First-principles data

## Ni3B (space group Pnma), (101) surface, no spin
r2SCAN+rVV10 results
work function: 4.8 eV

## tetragonal Mn2Ge (space group I4/mmm), (100) slab, t_film = 8.8 Å
DFT (PBEsol) results
work function: 4.4 eV

## monoclinic CaLa2Ru (space group C2/m), (100) slab, t_film = 6.3 Å
DFT (PBEsol) results
work function: 2.7 eV

## C14 TiZn2 (space group P63/mmc), (10-10) surface, 8.6 Å film
HSE06 hybrid DFT results
work function: 4.1 eV

## trigonal Zr2Nb (space group P-3m1), (0001) slab
r2SCAN meta-GGA results
work function: 3.1 eV

## YAuAl3 (space group I4mm), (101) surface, ending in Y over Al
r2SCAN meta-GGA results
work function: 2.8 eV

## rhombohedral V7Co6 (space group R-3m), (10-11) slab, t_film = 8.0 Å
DFT-LDA results
work function: 4.7 eV

## tetragonal CeIr2Sn2 (space group P4/nmm), (100) slab, t_film = 4.4 Å
r2SCAN meta-GGA results
work function: 3.8 eV

## rhombohedral Y2WIr3 (space group R-3m), (21-31) slab
r2SCAN meta-GGA results
work function: 3.5 eV

## NpSO5, 2D sheet, under an in-plane biaxial strain of +2.4%
DFT (PBEsol) results
remark: doubtful
work function: 6.4 eV

## Pd6Zn7 (space group Immm), (110) surface
r2SCAN meta-GGA results
work function: 4.7 eV

## orthorhombic Ta3B4 (space group Immm), (011) slab, outermost layer B, subsurface B and B
r2SCAN meta-GGA results
work function: 5.5 eV